Calculated properties

Task: estimate the r2SCAN result for BaCu2S2 (I41/amd).
Answer: low-frequency dielectric constant 11.6